According to r2SCAN meta-GGA, monoclinic KCuP2S5 in P21/c has a principal EFG component Vzz at the K site of -0.91 ×10²¹ V/m², an EFG asymmetry parameter η at the K site of 0.18, a magnitude of the K quadrupole coupling constant of 1.33 MHz, a highest ν_NQR(K) of 0.671 MHz, a principal EFG component Vzz at the Cu site of 1.86 ×10²¹ V/m² and an EFG asymmetry parameter η at the Cu site of 0.58.
According to r2SCAN meta-GGA, monoclinic thallium palladium fluoride TlPd2F8 in C2/c has a principal EFG component Vzz at the Tl site of 16.0 ×10²¹ V/m² and an EFG asymmetry parameter η at the Tl site of 0.57.
At the r2SCAN meta-GGA level, orthorhombic Ni-Rh-Ir compound Ni2RhIr in Pmm2 shows a principal EFG component Vzz at the Rh site of 0.95 ×10²¹ V/m².
At the r2SCAN meta-GGA level, tetragonal Ni-Ru-Sn compound NiRuSn4 in I4/mcm shows a principal EFG component Vzz at the Ni site of -1.55 ×10²¹ V/m², an EFG asymmetry parameter η at the Ni site of 0.00, a magnitude of the Ni quadrupole coupling constant of 6.05 MHz, a highest ν_NQR(Ni) of 3.03 MHz, a principal EFG component Vzz at the Ru site of 2.83 ×10²¹ V/m² and an EFG asymmetry parameter η at the Ru site of 0.00.
According to r2SCAN meta-GGA, La2RhIn6Sn2 in P4/mmm has a principal EFG component Vzz at the Sn site of 18.0 ×10²¹ V/m² and an EFG asymmetry parameter η at the Sn site of 0.00.
According to r2SCAN meta-GGA, tetragonal Tm-Cr-Al compound TmCr4Al8 in I4/mmm has a principal EFG component Vzz at the Cr site of -3.28 ×10²¹ V/m², an EFG asymmetry parameter η at the Cr site of 0.14, a magnitude of the Cr quadrupole coupling constant of 11.9 MHz and a highest ν_NQR(Cr) of 5.96 MHz.
At the r2SCAN meta-GGA level, orthorhombic Sr-Zn-In compound Sr2Zn3In5 in Ibam shows a principal EFG component Vzz at the Sr site of 2.20 ×10²¹ V/m², an EFG asymmetry parameter η at the Sr site of 0.10, a magnitude of the Sr quadrupole coupling constant of 16.2 MHz and a highest ν_NQR(Sr) of 2.70 MHz.
At the r2SCAN meta-GGA level, cubic Y-Mg-Pt compound Y6Mg23Pt in Fm-3m shows a principal EFG component Vzz at the Y site of -1.57 ×10²¹ V/m², an EFG asymmetry parameter η at the Y site of 0.00 and a principal EFG component Vzz at the Pt site of 0.00 ×10²¹ V/m².
According to r2SCAN meta-GGA, rhombohedral Y-Ti-Fe compound Y3TiFe8 in R3m has a principal EFG component Vzz at the Ti site of -0.56 ×10²¹ V/m², an EFG asymmetry parameter η at the Ti site of 0.00, a magnitude of the Ti quadrupole coupling constant of 3.33 MHz and a highest ν_NQR(Ti) of 0.714 MHz.
According to r2SCAN meta-GGA, BaNb2F12 in P1 has a principal EFG component Vzz at the Ba site of 4.03 ×10²¹ V/m², an EFG asymmetry parameter η at the Ba site of 0.19, a magnitude of the Ba quadrupole coupling constant of 23.0 MHz and a highest ν_NQR(Ba) of 11.6 MHz.
According to r2SCAN meta-GGA, monoclinic Ca-Cu-Au compound CaCuAu4 in C2/m has a principal EFG component Vzz at the Ca site of 1.53 ×10²¹ V/m², an EFG asymmetry parameter η at the Ca site of 0.44, a magnitude of the Ca quadrupole coupling constant of 1.51 MHz, a highest ν_NQR(Ca) of 0.318 MHz, a principal EFG component Vzz at the Cu site of 1.67 ×10²¹ V/m² and an EFG asymmetry parameter η at the Cu site of 0.05.
According to r2SCAN meta-GGA, orthorhombic zirconium niobium boride ZrNb2B4 in Immm has a principal EFG component Vzz at the Zr site of 2.95 ×10²¹ V/m², an EFG asymmetry parameter η at the Zr site of 0.04, a magnitude of the Zr quadrupole coupling constant of 12.5 MHz, a highest ν_NQR(Zr) of 3.76 MHz, a principal EFG component Vzz at the Nb site of 4.41 ×10²¹ V/m² and an EFG asymmetry parameter η at the Nb site of 0.01.
At the r2SCAN+rVV10 level, tetragonal rubidium platinum iodide Rb2PtI4 in I4/mmm shows a principal EFG component Vzz at the Rb site of -0.98 ×10²¹ V/m², an EFG asymmetry parameter η at the Rb site of 0.00, a magnitude of the Rb quadrupole coupling constant of 3.18 MHz, a highest ν_NQR(Rb) of 1.59 MHz, a principal EFG component Vzz at the I site of 58.1 ×10²¹ V/m² and an EFG asymmetry parameter η at the I site of 0.16.
At the r2SCAN meta-GGA level, rhombohedral thallium barium chromium oxide Tl2BaCr2O8 in R-3m shows a principal EFG component Vzz at the Cr site of 0.49 ×10²¹ V/m², an EFG asymmetry parameter η at the Cr site of 0.00, a magnitude of the Cr quadrupole coupling constant of 1.78 MHz and a highest ν_NQR(Cr) of 0.891 MHz.
At the r2SCAN meta-GGA level, trigonal strontium magnesium gold germanide SrMgAu2Ge2 in P-3m1 shows a principal EFG component Vzz at the Mg site of 0.51 ×10²¹ V/m², an EFG asymmetry parameter η at the Mg site of 0.00, a magnitude of the Mg quadrupole coupling constant of 2.44 MHz, a highest ν_NQR(Mg) of 0.731 MHz, a principal EFG component Vzz at the Ge site of 8.36 ×10²¹ V/m² and an EFG asymmetry parameter η at the Ge site of 0.00.
According to r2SCAN meta-GGA, tetragonal silver magnesium indium fluoride AgMgInF6 in P42nm has a principal EFG component Vzz at the Ag site of -4.22 ×10²¹ V/m², an EFG asymmetry parameter η at the Ag site of 0.45, a principal EFG component Vzz at the Mg site of 0.28 ×10²¹ V/m², an EFG asymmetry parameter η at the Mg site of 0.91, a magnitude of the Mg quadrupole coupling constant of 1.35 MHz and a highest ν_NQR(Mg) of 0.363 MHz.